{"formula": "Cr2AlC(0001) (P6_3/mmc) contact on ZnTe(110) (F-43m)", "xc": "r2SCAN+rVV10 with HSE06 band edges", "remark": "this method failed a lab check: a barrier's change between two metals on one substrate", "electron barrier [eV]": 0.84, "hole barrier [eV]": 1.19}
{"formula": "rubidium plutonium fluoride (RbPu3F10)", "sg": "Fm-3m, cubic", "xc": "DFT-r2SCAN", "magnetisation [T]": 0.52}
{"formula": "Ge2Sb2Te5(0001) (P-3m1) deposited on Cs2GeF6(111) (Fm-3m)", "xc": "r2SCAN+rVV10", "work of separation [J/m²]": 0.17, "shortest distance across [Å]": 3.62, "interface dipole [eV]": 0.38}
{"formula": "Mg-Pd-Sn compound Mg4Pd5Sn", "sg": "P4/mmm, tetragonal", "xc": "DFT-r2SCAN", "colour CIELAB (L*)": 84, "colour CIELAB (a*)": -1, "colour CIELAB (b*)": 20, "colour CIELAB (C*)": 20}
{"formula": "ZnN6", "sg": "P21/c", "case": "+1% biaxial strain in the (100) plane", "xc": "rVV10", "lowest optical phonon at the zone centre (negative if imaginary) [cm⁻¹]": 30.32}
{"formula": "calcium gallium germanide (Ca2Ga3Ge)", "sg": "Cm, monoclinic", "xc": "DFT-r2SCAN", "permittivity at 633 nm (ε1)": 2.5, "permittivity at 633 nm (ε2)": 19}
{"formula": "CdInAsS", "sg": "R3m", "xc": "Boltzmann equation in r2SCAN+rVV10", "share of the lattice thermal conductivity that is tunnelling between modes at 300 K by the Boltzmann equation in r2SCAN [%]": 0.58, "ratio of the best direction's lattice thermal conductivity to the worst's at 300 K by the Boltzmann equation in r2SCAN": 1.03, "lattice thermal conductivity in its worst direction at 300 K by the Boltzmann equation in r2SCAN [W/(m K)]": 12.20, "mean width of the phonons, as a share of their frequency, at 300 K by the Boltzmann equation in r2SCAN [%]": 1.09, "mean lattice thermal conductivity at 300 K by the Boltzmann equation in r2SCAN [W/(m K)]": 12.43}
{"formula": "SrBiO2Br", "sg": "Cmcm", "case": "N on O's site", "xc": "r2SCAN with HSE06 band edges", "transition level below conduction band (+3/+2) [eV]": 4.01, "transition level above valence band (0/-1) [eV]": 1.54, "transition level below conduction band (0/-1) [eV]": 2.71}
{"formula": "Sr-Ag-Al compound SrAg2Al2", "sg": "I4/mmm, tetragonal", "xc": "DFT-PBEsol", "density of states within about 0.2 eV of the Fermi level [states/eV per atom]": 0.515, "shear modulus (Hill average) [GPa]": 16.19, "Young's modulus (Hill average) [GPa]": 44.75, "elastic constant C11 [GPa]": 104.3, "elastic constant C12 [GPa]": 20.98, "elastic constant C13 [GPa]": 60.77}
{"formula": "Pr2SiP", "sg": "Cmcm", "xc": "DFT-HSE06", "remark": "4f levels left out", "computed band gap [eV]": 0.00}
{"formula": "hafnium tungsten iron boride (Hf2WFe5B2)", "sg": "P4/mbm, tetragonal", "xc": "DFT-r2SCAN", "states at Fermi level with spin-orbit coupling [per eV per atom]": 0.09, "cohesive energy with spin-orbit coupling [eV/atom]": 5.75}
{"formula": "C14H14Br4O5", "sg": "P-1, triclinic", "xc": "r2SCAN+rVV10", "energy of formation [eV/atom]": -0.30}
{"formula": "Cu2 Nb1 Nd1 O8 Sr2", "sg": "I4/mcm, tetragonal", "xc": "DFT-r2SCAN", "volume [Å³/atom]": 12.6}
{"formula": "Rh-Pd-Be compound RhPd2Be3", "sg": "P-3m1, trigonal", "case": "(10-10) surface plane", "xc": "DFT-r2SCAN", "surface energy [J/m2]": 2.37}
{"formula": "La-Co-Ni compound La3Co2Ni7", "sg": "R-3m, rhombohedral", "xc": "r2SCAN with spin–orbit coupling", "magnetic anisotropy constant [MJ/m³]": 0.91, "magnetic anisotropy energy [meV per magnetic atom]": 0.51}
{"formula": "TmTl(100) (Pm-3m) deposited on 4H SiC(11-20)", "xc": "r2SCAN+rVV10", "shortest distance across [Å]": 2.34, "interface dipole [eV]": -1.87}
{"formula": "Cs1 H2 P1", "sg": "Cm, monoclinic", "xc": "DFT (LDA)", "energy of formation [eV/atom]": -0.41}
{"formula": "α-aluminium oxide", "sg": "R-3c, rhombohedral", "case": "nitrogen–vacancy defect pair (NO–VAl)", "xc": "PBE0", "remark": "N_O–v_Al(+2) can rearrange into a lower defect; N_O–v_Al can rearrange into a lower defect", "transition level above valence band (+4/+2) [eV]": 1.53}
{"formula": "Ba1 Hf1 O9 Si3", "sg": "P-6c2, hexagonal", "case": "aluminum replacing hafnium (AlHf)", "xc": "r2SCAN with HSE06 band edges", "remark": "further charges may be stable", "zero phonon line (electron capture at charge 0) [eV]": 4.65, "relaxation energy (electron capture at charge 0) [eV]": 1.36, "mean phonon energy (electron capture at charge 0) [meV]": 82, "lower bound on the Huang Rhys factor (electron capture at charge 0)": 16.5, "classical barrier to nonradiative capture (electron capture at charge 0) [eV]": 1.98, "emission peak if radiative (electron capture at charge 0) [eV]": 3.29}
{"formula": "Ti-Pd-Pt compound TiPd6Pt", "sg": "P4/mmm, tetragonal", "xc": "DFT-r2SCAN", "plasma frequency [eV]": 4.06, "rms Fermi velocity [×10⁵ m/s]": 3.05, "resistivity times mean free path [×10⁻¹⁶ Ω m²]": 11.1, "lowest plasma frequency [eV]": 3.89, "highest plasma frequency [eV]": 4.14, "resistivity times mean free path along best axis [×10⁻¹⁶ Ω m²]": 10.6}
{"formula": "titanium aluminum carbide (TiAl3C3)", "sg": "P6_3/mmc, hexagonal", "xc": "DFT-r2SCAN", "bulk modulus [GPa]": 193}
{"formula": "LuNiAl", "sg": "P-62m", "case": "(21-31) surface, no spin", "xc": "DFT-r2SCAN", "surface energy [J/m2]": 1.66}
{"formula": "Be1 Ge2 N4 Zn1", "sg": "Pc, monoclinic", "xc": "DFT-r2SCAN", "binding energy of a hydrogen-like donor [meV]": 42.5, "orbital radius of a hydrogen-like donor [Å]": 17.3, "static permittivity that screens a point charge": 9.7}
{"formula": "Cd1 In4 P4 Se1", "sg": "R3m, rhombohedral", "case": "at 600 K", "xc": "r2SCAN+rVV10", "frequency below which heat is carried (50%) [cm-1]": 51, "frequency below which heat is carried (90%) [cm-1]": 91}